Simulation summary

r2SCAN+rVV10 predicts that a neutral P vacancy in K3InP2 (space group Ibam) (P-rich) has a formation energy of 2.40 eV. PET-OMat-S (machine-learned potential) gives the point defect Ga_Se^0 in TlSe-type GaInSe2 (pure-element reservoirs, 32-atom supercell) a formation energy of 2.43 eV. DFT-r2SCAN predicts that the point defect V_Al^0 in orthorhombic Al3Pt5 (space group Pbam) (Wyckoff site 4h, x = 0.18, y = 0.86, z = 0.5, aluminum-rich growth) has a formation energy of 2.04 eV. DFT-HSE06 gives the point defect Sc_Mg^0 in monoclinic Nb2ScMgN4 (space group P2/m) (pure-element reservoirs, 32-atom supercell) (remark: doubtful: it includes the strain energy of another functional's geometry) a formation energy of -2.52 eV. DFT-r2SCAN predicts that the point defect V_S^0 in monoclinic Ga2Ag2SeS3 (space group C2) (S-rich growth conditions, 4c site at fractional coordinates (0.25, 0.23, 0.29)) has a formation energy of 2.54 eV. DFT-PBEsol predicts that the point defect V_Sn^0 in monoclinic Hf5C3Sn2 (space group C2/m) (pure-element reservoirs, 30-atom supercell) has a formation energy of 2.82 eV. DFT-r2SCAN predicts that the point defect V_O^0 in monoclinic BiYO4 (space group P2/c) (4g (0.24, 0.06, 0.57), oxygen-rich growth) has a formation energy of 1.07 eV. DFT (LDA) gives a neutral Ni-on-Mo antisite (next to 6 Mo, 4 Ni and 2 W) in W3Mo3Ni2 (space group P4mm) (32-atom cell, from the pure elements) (remark: doubtful: it includes the strain energy of another functional's geometry) a formation energy of 0.06 eV.